ordered Mg0.25Zn0.75Se [P-43m, #215]
functional: DFT (r2SCAN)
B0: 61 GPa

Au1 Eu1 P1 [I-4m2, #119]
functional: PET-OMat-S (machine-learned potential)
B0: 69 GPa

B1 In3 P4 [Pmm2, #25]
functional: DFT (PBEsol)
B0: 77 GPa

Ga5 Mn2 Sc1 [I4/mmm, #139]
functional: DFT (r2SCAN)
B0: 88 GPa

Ti3Co2Si3 [Cmcm]
functional: PET-OMat-S (machine-learned potential)
B0: 166 GPa

Cu1 Ir2 Sc4 Zn1 [R-3m, #166]
functional: DFT (r2SCAN)
B0: 131 GPa

As1 Ba1 Cs1 S4 [Pnma, #62]
functional: r2SCAN+rVV10
B0: 25 GPa

Ga1 Rh3 Y2 [R-3m, #166]
functional: DFT (r2SCAN)
B0: 141 GPa

O2 Sb1 V1 [C2/m, #12]
functional: r2SCAN+U
B0: 141 GPa

S2 Tl1 Y1 [R-3m, #166]
functional: r2SCAN+rVV10
B0: 53 GPa

Mo1 Sn1 Ti2 [P4/mmm, #123]
functional: DFT (r2SCAN)
B0: 149 GPa

Mn1 Sc5 [C2/m, #12]
functional: DFT (r2SCAN)
B0: 57 GPa

Ta6PtAl [Pm-3]
functional: DFT (r2SCAN)
B0: 216 GPa

ordered Mg0.5Zn0.5Y2ScN [I4/mmm, #139]
functional: HSE12s
B0: 88 GPa

Al5 Ba2 Ca3 Sn1 [P-6m2, #187]
functional: DFT (r2SCAN)
B0: 39 GPa

ScIr2Ga [Fm-3m]
functional: DFT (r2SCAN)
B0: 213 GPa

Dy1 Ni1 Zn1 [P-62m, #189]
functional: DFT (r2SCAN)
B0: 97 GPa

Co1 Mn1 O6 Sc2 [P21/c, #14]
functional: r2SCAN+U
B0: 189 GPa

O6 Rh1 Tm3 [R-3, #148]
functional: DFT (r2SCAN)
B0: 174 GPa

Ca4Pt3Au [P4/mmm]
functional: DFT (r2SCAN)
B0: 72 GPa

O3 U1 [C2/c, #15]
functional: DFT (r2SCAN)
B0: 99 GPa

NaTiF4 [Pbcn]
functional: r2SCAN+U
B0: 53 GPa

Al3 Cu8 Sb1 Ti4 [Pm-3m, #221]
functional: DFT (r2SCAN)
B0: 144 GPa

FeCo3 [P4/mmm]
functional: DFT (r2SCAN)
B0: 204 GPa

Al2 Cu3 Se6 [I-42d, #122]
functional: DFT (r2SCAN)
B0: 45 GPa

Ga3 V13 [Amm2, #38]
functional: DFT (r2SCAN)
B0: 143 GPa

Ni3 Ti4 W1 [P4/mmm, #123]
functional: DFT (PBEsol)
B0: 178 GPa

La2 O9 Ti3 [C2/m, #12]
functional: DFT (r2SCAN)
B0: 201 GPa

Cu1 Sc1 Te2 [P2/m, #10]
functional: r2SCAN+rVV10
B0: 53 GPa

Al1 Be1 Co1 O4 [Pnma, #62]
functional: r2SCAN+U
B0: 240 GPa

Al2 Co3 [R-3m, #166]
functional: MACE-MPA-0 (machine-learned potential)
B0: 130 GPa

Al1 Cd1 Li1 Te3 [Cm, #8]
functional: PET-MAD-S 1.6 (machine-learned potential)
B0: 31 GPa